Simulation summary

1. orthorhombic Cd₂HgS₃(010) surface (Cmc2₁, orthorhombic), top layer Cd2HgS3, then Cd2HgS3: r2SCAN+rVV10 outer atoms move out from slab middle (S) 0.18 Å, outer atoms move out from slab middle (Hg) -0.59 Å, outer atoms move out from slab middle (Cd) -0.60 Å
2. spinel Sc₂CdSe₄(111) surface, top layer a half layer of Sc, then Cd: r2SCAN+rVV10 outer atoms move out from slab middle (Sc) -0.55 Å